| Compound | Symmetry | Case | Theory | Remark | Result |
|---|---|---|---|---|---|
| AlCoMg$_{30}$O$_{32}$ | P4/mmm | - | r²SCAN+U | - | Co atomic magnetic moment μ(Co) 1.83 Bohr magnetons |
| F-43m CuBr(110) on P-4m2 Ga2AsP(112) [zincblende (110)], fit 2 | - | - | HSE06 | not checked against measurements | valence band offset E$_{v}$(film) − E$_{v}$(substrate) -0.30 eV; conduction band offset E$_{c}$(film) − E$_{c}$(substrate) 0.12 eV |
| CdGeAsP | Cc | hole transport | HSE06+SOC | - | (S²σ/τ)_max at T = 300 K 8.2 ×10¹⁰ W/(m K² s); (S²σ/τ)_max at T = 600 K 29 ×10¹⁰ W/(m K² s); (S²σ/τ)_max at T = 900 K 52 ×10¹⁰ W/(m K² s) |
| VCdO$_{3}$ | Cmcm | - | HSE06 | - | theoretical VBM–CBM gap 2.95 eV |
| MnSiON | Pca21 | (001) surface, ending in Si over MnN | r²SCAN | - | vacuum work function 4.58 eV |
| Al$_{2}$Sr$_{2}$SiO$_{7}$ | P2$_{1}$ | - | r²SCAN | - | maximum Pockels coefficient r$_{max}$ 0.34 pm/V; maximum electro-optic figure of merit n³r 1.59 pm/V; largest n³r divided by the dielectric constant along the field 0.22 pm/V |
| AgRu$_{3}$Fe$_{3}$ | P6/mmm | - | r²SCAN | - | density 10.12 g/cc; decomposition energy ΔE$_{d}$ (compound minus competing phases) 345 meV/atom; cohesive energy of the solid 4.76 eV per atom; density of states at the Fermi energy 0.83 per eV per atom |
| Ti$_{2}$K$_{3}$Br$_{9}$ | P2$_{1}$ | - | r²SCAN+U+rVV10 shifted to the HSE06 gap | - | RI at 589 nm (17° from the c axis) 1.93; 589 nm refractive index along an indicatrix axis inclined at 13° to a 1.94; refractive index along the b axis at 589 nm 1.97 |
| NbCu$_{2}$SmSr$_{2}$O$_{8}$ | I4/mcm | - | r²SCAN shifted to the HSE06 gap | - | n(0) 2.24; electronic dielectric constant 5.02; refractive index n (λ = 589 nm) 2.37; birefringence in the long-wavelength limit 0.259; birefringence at 589 nm 0.366; ν$_{d}$ 10 |
| Au$_{5}$Ti | P-62m | - | HISS | - | theoretical VBM–CBM gap 0.00 eV |
| Fm-3m SrTe(100) on F-43m BP(110) | - | - | r²SCAN+rVV10 with HSE06 band edges | - | valence band offset E$_{v}$(film) − E$_{v}$(substrate) -0.277 eV; conduction band offset E$_{c}$(film) − E$_{c}$(substrate) -0.0296 eV |
| GaMn$_{3}$Cr$_{2}$ | P4/mmm | (001) facet | r²SCAN | - | surface formation energy 1.43 J/m² |
| Ni$_{2}$Pd$_{13}$ | P-1 | (010) facet, t$_{film}$ = 12.6 Å | PBEsol | - | vacuum work function 5.01 eV |
| Hg$_{2}$O$_{4}$N | P2$_{1}$/c | - | HSE06 | - | theoretical VBM–CBM gap 2.56 eV |
| NiMoP$_{2}$ | P6$_{3}$/mmc | - | r²SCAN+SOC | The undoped crystal's own electrons and holes change the coefficient by 10 μV/K or more up to 10²¹ per cm³ at 300 K, up to 10²¹ at 600 K and up to 10²¹ at 900 K, and the second set's often at heavier doping and lower temperature too. Those values, of which some even have their sign reversed, hang on the overlap, and on giving electrons and holes the same relaxation time. r2SCAN can close a real gap. HSE06 gives these bands no gap | σ/τ at zero doping and T = 300 K 230 ×10¹⁸ per Ω m s; σ/τ at zero doping and T = 600 K 230 ×10¹⁸ per Ω m s; σ/τ at zero doping and T = 900 K 240 ×10¹⁸ per Ω m s |
| zinc selenide | R3m | - | r²SCAN | signs depend on the cell's orientation | piezoelectric strain tensor component d$_{15}$ -1.4 pC/N; piezoelectric strain tensor component d$_{22}$ 0.0 pC/N; piezoelectric strain tensor component d$_{31}$ -0.4 pC/N; piezoelectric strain tensor component d$_{33}$ 0.3 pC/N |
| Te(10-10) [P3$_{1}$21] deposited on Sc$_{2}$S$_{3}$(001) [Fddd] | - | - | r²SCAN+rVV10 | - | work of separation W$_{sep}$ 0.36 J/m²; shortest interfacial contact distance 3.07 Å; interface dipole barrier -0.39 eV |
| MgCu$_{2}$GeSe$_{4}$ | I-42m | absolute temperature 300 K | r²SCAN | - | κ$_{ph}$ ∥ a 5.1 W/(m K); lattice thermal conductivity along the b axis 5.1 W/(m K); c-axis lattice thermal conductivity 4.4 W/(m K) |
| Pt(100) [Fm-3m] deposited on MnO(100) [Fm-3m] | - | - | r²SCAN+rVV10 | - | shortest interfacial contact distance 2.54 Å; interface dipole barrier 2.59 eV |
| NpCu$_{3}$Cl$_{8}$ | P-1 | - | HSE06 | - | theoretical minimum direct band gap 0.14 eV |
| BaLu2Te4 | Pnma | - | r²SCAN+rVV10 | - | high-frequency edge of the phonon DOS 172 1/cm; highest LO phonon frequency at Γ 172 1/cm; phonon band center 96 1/cm; Θ$_{D}$ from the first moment of the phonon DOS 183 K; largest phonon band gap 0 1/cm; energy of zero-point lattice vibrations 17.8 meV/atom |
| AgMg$_{4}$Ba$_{5}$ | P4/mmm | - | r²SCAN | - | shear modulus of elasticity 10.9 GPa; E-modulus 27.2 GPa; Poisson's coefficient ν 0.25; density 3.68 g/cc; modulus of hydrostatic compression 18.0 GPa; universal anisotropy index A^U 0.79 |
| MgPt9Zn2 | P4/mmm | - | r²SCAN | - | average imaginary part of the interband relative permittivity (800–2500 nm) 37 |
| Zr3NiPdAuAl3 | P-6 | - | r²SCAN | - | ρλ along the worst axis 49.6 ×10⁻¹⁶ Ω m² |
| YGaAl | P-6m2 | - | r²SCAN | - | net spin moment 0.00 μB per atom |
| RhZnLa$_{2}$O$_{6}$ | P2$_{1}$/c | (11-3) facet, top layer O, then 3 O | r²SCAN | - | direction-averaged surface stress (tensile positive) 0.7 N/m |
| Fr2EuP2O7 | C2/c | - | r²SCAN+U | - | average on-site plus induced spin moment μ$_{s}$ per Eu 6.99 Bohr magnetons |
| AgPt$_{3}$La$_{2}$Ge$_{4}$ | P-4m2 | - | r²SCAN | - | principal component of the electric field gradient at the lanthanum site 2.92 ×10²¹ V/m²; La quadrupolar asymmetry parameter η$_{Q}$ 0.83; La quadrupolar coupling constant C$_{Q}$ (absolute value) 14.5 MHz; La NQR frequency ν$_{NQR}$ (highest line) 2.89 MHz; principal component of the electric field gradient at the silver site -0.62 ×10²¹ V/m²; Ag quadrupolar asymmetry parameter η$_{Q}$ 0.00 |
| RbLuO2 | P63/mmc | - | r²SCAN | - | average Bader charge of Rb 0.80 e; average Bader charge of Lu 2.14 e; average Bader charge of O -1.47 e |
| HfAg | P4/nmm | - | r²SCAN+rVV10+SOC | - | electronic density of states near the Fermi level (within about 0.4 eV) 0.487 states/eV per atom |
| Bi$_{5}$K$_{11}$O$_{12}$ | P1 | - | r²SCAN+rVV10 | - | enthalpy of formation -1.47 eV per atom |
| Au$_{2}$Cs$_{3}$I | Immm | uniaxially strained by -1% along [001] | PET-OMat-S (machine-learned potential) | - | atomic volume 54.7 A^3/atom |